DFT results

r2SCAN+rVV10 with HSE06 band edges gives a Cu-on-Si antisite defect (Cu_Si) in monoclinic Cu2SiTe3 in Cc, #9 (remark: further charges may be stable) a no. of unpaired e⁻ (charge -1) of 2, a no. of unpaired e⁻ (charge -2) of 1 and a no. of unpaired e⁻ (charge -3) of 0.00.
SevenNet-0 (machine-learned potential) predicts that cubic NbInF6 in Fm-3m, #225 has a ΔE_f of -2.70 eV/atom.
HISS predicts that cubic Bi3Cu4Ag4Sb in P-43m, #215 has a mean atomic volume of 20.8 Å³ per atom.
PBEsol+D3(BJ) gives In2S2Te in Immm a D(E) averaged from about 0.2 eV below to about 0.2 eV above E_F of 0.290 states/eV per atom.